Calculated properties

manganoquadratite (AgMnAsS3) by r²SCAN => 4p orbital population per As atom (occupied states) 2.7, 3p orbital population per S atom (occupied states) 4.8, centroid of the occupied S 3p PDOS (E_VBM = 0) -3.43 eV
AgBSe2 (P-1), 2D sheet, layer count 2 by PBEsol+D3(BJ) => E_vac − E_VBM 5.48 eV
FeGaGe (F-43m) by r2SCAN-L (remark: doubtful: a missing or small moment may come from starting with too little spin, or none) => density of states within about 0.2 eV of the Fermi energy 0.901 states/eV per atom, mean Fermi velocity ⟨vF⟩ 4.004 10⁵ m/s
Ca5Ge2N6 (C2/c) by r²SCAN => Ge-site Vzz 7.56 ×10²¹ V/m², asymmetry parameter η of the Ge EFG tensor 0.95, magnitude of the Ge quadrupole coupling constant 35.8 MHz, highest ν_NQR(Ge) 5.51 MHz